Simulation summary

Task: estimate the PET-MAD, harmonic, at constant volume, on a structure that the potential relaxed and DFT didn't result for trigonal Ru2SiTi2 (P-3m1).
Answer: harmonic vibrational heat capacity at T = 298 K using a machine-learning force field (MLFF) 111.5 J/(mol K)

Q: What does r²SCAN+rVV10 give for C4H4Li2O6 (C2221)?
A: The phonon entropy S_ph(50 K) is 14 J/(mol K), the phonon entropy S_ph(100 K) is 46 J/(mol K), the phonon entropy S_ph(200 K) is 115 J/(mol K), the phonon entropy S_ph(298 K) is 178 J/(mol K), the phonon entropy S_ph(600 K) is 341 J/(mol K) and the phonon entropy S_ph(1000 K) is 498 J/(mol K).

Task: estimate the r²SCAN result for rhombohedral Co7Y3Zn2 (R-3m).
Answer: ΔE_hull 51 meV per atom, crystal binding energy relative to isolated atoms 4.18 eV per atom, density of states at the Fermi energy 0.49 per eV per atom, γ_band 13.7 mJ/(mol K²) and mass per unit volume 7.39 g/cm3

Q: What does r²SCAN give for monoclinic CoNi2Pt (Cm)?
A: The ΔE_hull is 54 meV per atom, the crystal binding energy relative to isolated atoms is 4.98 eV per atom, the density of states at the Fermi energy is 0.99 per eV per atom, the γ_band is 9.32 mJ/(mol K²), the mass per unit volume is 12.84 g/cm3 and the ΔE_f with SOC is -0.049 eV per atom.

Q: What does PBEsol+DMFT give for LuZrTi2P2 (I4mm) (+0.75% biaxial strain in the (001) plane)?
A: The γ_el is 13.326 mJ/(mol K²).

Task: estimate the r²SCAN result for tetragonal Mg4Y (I4/m).
Answer: ΔE_hull 69 meV per atom, crystal binding energy relative to isolated atoms 2.21 eV per atom, density of states at the Fermi energy 0.54 per eV per atom, γ_band 6.40 mJ/(mol K²) and mass per unit volume 2.51 g/cm3

Task: estimate the PBEsol+DMFT result for hexagonal CoNi5 (P-62m).
Answer: γ_el 144.30 mJ/(mol K²)

Q: What does r²SCAN give for orthorhombic Cu3O6V (Cmc21)?
A: The constant-volume heat capacity at 50 K is 38 J/(mol K), the constant-volume heat capacity at 100 K is 84 J/(mol K), the constant-volume heat capacity at 200 K is 150 J/(mol K), the constant-volume heat capacity at 298 K is 187 J/(mol K), the constant-volume heat capacity at 600 K is 229 J/(mol K) and the constant-volume heat capacity at 1000 K is 241 J/(mol K).

Q: What does PBEsol+DMFT give for tetragonal Co8Ir (I4/mmm)?
A: The γ_el is 84.753 mJ/(mol K²).

Q: What does r²SCAN give for tetragonal AgPd5S (P4/mmm)?
A: The ΔE_hull is 35 meV per atom, the crystal binding energy relative to isolated atoms is 3.91 eV per atom, the density of states at the Fermi energy is 0.44 per eV per atom, the γ_band is 7.21 mJ/(mol K²) and the mass per unit volume is 10.3 g/cm3.

Task: estimate the r²SCAN result for UNiGa (P-62m).
Answer: ΔE_hull 0.0 meV per atom, crystal binding energy relative to isolated atoms 4.72 eV per atom, density of states at the Fermi energy 0.51 per eV per atom, γ_band 3.60 mJ/(mol K²), mass per unit volume 11.7 g/cm3 and ΔE_f with SOC -0.425 eV per atom
In the lab, it shows a Sommerfeld coefficient of 48 mJ/(mol K²) (ZrNiAl type, field-induced ferromagnetic state, above 1 T along c) and a density of 11.6 g/cm³ (300 K).

Q: What does r²SCAN give for trigonal Mg2O3Sr (P-3m1)?
A: The lowest q = 0 optical phonon frequency ν_opt (minus sign if imaginary) is 136.6 1/cm, the mean linear expansion coefficient α at 300 K is 12.93 ppm/K, the CTE perpendicular to c at 300 K is 13.64 ppm/K, the α_c at 300 K is 11.51 ppm/K, the thermodynamic Grüneisen parameter γ_th at 300 K is 1.749 and the C_P(T = 300 K) is 124.50 J/(mol K).

Q: What does PBEsol+DMFT give for orthorhombic Co5Gd2IrPt4 (Immm)?
A: The γ_el is 155.4 mJ/(mol K²).

Task: estimate the r²SCAN result for monoclinic CoSc2 (C2/m).
Answer: ΔE_hull 46 meV per atom, crystal binding energy relative to isolated atoms 4.41 eV per atom, density of states at the Fermi energy 0.60 per eV per atom, γ_band 4.20 mJ/(mol K²) and mass per unit volume 4.28 g/cm3

Q: What does GGA-PBEsol give for ScSe (P63/mmc)?
A: The lowest q = 0 optical phonon frequency ν_opt (minus sign if imaginary) is 159.4 1/cm, the mean linear expansion coefficient α at 300 K is 11.62 ppm/K, the CTE perpendicular to c at 300 K is 12.10 ppm/K, the α_c at 300 K is 10.67 ppm/K, the thermodynamic Grüneisen parameter γ_th at 300 K is 1.564 and the C_P(T = 300 K) is 48.50 J/(mol K).

Task: estimate the r²SCAN result for RhPdP (Pnma).
Answer: ΔE_hull 0.0 meV per atom, crystal binding energy relative to isolated atoms 5.01 eV per atom, density of states at the Fermi energy 0.18 per eV per atom, γ_band 1.29 mJ/(mol K²) and mass per unit volume 9.65 g/cm3

Q: What does r²SCAN give for orthorhombic Ag5Al2Ga (Immm)?
A: The ΔE_hull is 94 meV per atom, the crystal binding energy relative to isolated atoms is 3.01 eV per atom, the density of states at the Fermi energy is 0.28 per eV per atom, the γ_band is 5.36 mJ/(mol K²) and the mass per unit volume is 8.03 g/cm3.

Task: estimate the r²SCAN result for WNi3Rh4 (Pmma).
Answer: ΔE_hull 81 meV per atom, crystal binding energy relative to isolated atoms 5.53 eV per atom, density of states at the Fermi energy 1.03 per eV per atom, γ_band 19.44 mJ/(mol K²), mass per unit volume 12.45 g/cm3 and ΔE_f with SOC -0.061 eV per atom

Q: What does PBEsol+DMFT give for L21 AlCo2Ta?
A: The γ_el is 19.916 mJ/(mol K²).

Q: What does r²SCAN give for tetragonal AgCd2GaTe4 (I-42m)?
A: The lowest q = 0 optical phonon frequency ν_opt (minus sign if imaginary) is 32.49 1/cm, the mean linear expansion coefficient α at 300 K is 7.066 ppm/K, the thermodynamic Grüneisen parameter γ_th at 300 K is 0.744, the C_P(T = 300 K) is 195.12 J/(mol K) and the entropy at 298.15 K is 370.72 J/(mol K).

Q: What does r²SCAN give for BaSc2Ni9 (R-3m)?
A: The ΔE_hull is 101 meV per atom, the crystal binding energy relative to isolated atoms is 4.51 eV per atom, the density of states at the Fermi energy is 0.85 per eV per atom, the γ_band is 23.9 mJ/(mol K²) and the mass per unit volume is 7.51 g/cm3.

Q: What does LDA give for cubic Fe (Fm-3m) (under 7.5 GPa pressure) (remark: doubtful)?
A: The mean linear expansion coefficient α at 300 K is 7.524 ppm/K, the thermodynamic Grüneisen parameter γ_th at 300 K is 2.066, the C_P(T = 300 K) is 23.78 J/(mol K) and the entropy at 298.15 K is 24.69 J/(mol K).
Experiment gives Fe (Im-3m) at ambient pressure a Grüneisen parameter of 1.6 (derived from expansion, compressibility and heat capacity). Experiment gives Fe (bcc, Im-3m) at ambient pressure a linear thermal expansion coefficient of 12 10⁻⁶/K (298 K) and a heat capacity of 25.7 J/(mol K) (293 K). Experiment gives Fe (α, Im-3m) at ambient pressure a standard entropy of 6.52 cal/(mol K) (298 K).

Q: What does r²SCAN give for cubic Hg3Tl (Pm-3m)?
A: The ΔE_hull is 0.0 meV per atom, the crystal binding energy relative to isolated atoms is 0.90 eV per atom, the density of states at the Fermi energy is 0.29 per eV per atom, the γ_band is 2.72 mJ/(mol K²), the mass per unit volume is 12.26 g/cm3 and the ΔE_f with SOC is 0.001 eV per atom.

Q: What does r²SCAN give for hexagonal Au4Mg5 (P63/mcm)?
A: The ΔE_hull is 40 meV per atom, the crystal binding energy relative to isolated atoms is 3.01 eV per atom, the density of states at the Fermi energy is 0.26 per eV per atom, the γ_band is 5.40 mJ/(mol K²), the mass per unit volume is 9.21 g/cm3 and the ΔE_f with SOC is -0.548 eV per atom.